Computed values

Q: What does GW (G0W0 from PBE) give for AgAuCl4 [C2/m, monoclinic] (uniaxially strained by +3% along [001])?
A: The calculated smallest valence-to-conduction band gap at the same k-point is 2.890 eV.

Task: estimate the hybrid DFT (HSE06) result for ordered ZrPtGe0.5Sn0.5 [R3m, rhombohedral] (lattice parameters set to Ti2Pt2GeSn values).
Answer: calculated smallest valence-to-conduction band gap at the same k-point 1.994 eV

Task: estimate the B3LYP result for ordered Sc0.75Al0.25N [C2/m, monoclinic] (biaxially strained by +1.5% in the (001) plane).
Answer: calculated smallest valence-to-conduction band gap at the same k-point 2.772 eV

When InGaO3 (β-Ga2O3 type, C2/m) is measured, the band gap is 3.3 eV (approximate).
Q: What does hybrid DFT (HSE06) give for InGaO3 [R32]?
A: The calculated smallest valence-to-conduction band gap at the same k-point is 3.512 eV.

Q: What does HISS give for the (010) surface plane of CsRbTlBi [Imm2, orthorhombic] (film thickness 15.7 Å)?
A: The calculated smallest valence-to-conduction band gap at the same k-point is 0.572 eV.

Q: What does DFT (PBEsol) give for the (001) surface of ScAsSe [Pnma] (9.0 Å film)?
A: The calculated smallest valence-to-conduction band gap at the same k-point is 0.296 eV.

Task: estimate the r2SCAN+D3(BJ)-ATM result for an atomically thin sheet of Ca2HgBr6 [C2/m, monoclinic] (2 monolayers).
Answer: calculated smallest valence-to-conduction band gap at the same k-point 2.621 eV

Task: estimate the hybrid DFT (HSE06) result for ordered Sr0.8Ca0.2Te [R-3m, rhombohedral] (lattice parameters set to Ba4CaTe5 values).
Answer: calculated smallest valence-to-conduction band gap at the same k-point 3.044 eV

Q: What does DFT (LDA) give for CsRbLi2Br4 [Imm2]?
A: The calculated smallest valence-to-conduction band gap at the same k-point is 3.940 eV.

Task: estimate the r2SCANh result for ordered Sn0.6Si0.3Ge0.1 [R3m, rhombohedral] (+1% [11-20] uniaxial strain, lateral dimensions fixed).
Answer: calculated smallest valence-to-conduction band gap at the same k-point 0.202 eV, total energy per atom referenced to zero strain 1.146 meV atom⁻¹ and uniaxial stress (+ tensile, − compressive) 1.254 GPa

Q: What does GW (G0W0 from PBEsol) give for Ca2CdAsBi [Cmc2_1, orthorhombic]?
A: The calculated smallest valence-to-conduction band gap at the same k-point is 0.643 eV.

Q: What does hybrid DFT (HSE06) give for Be2Pb2SSe3 [P3m1]?
A: The calculated smallest valence-to-conduction band gap at the same k-point is 1.315 eV.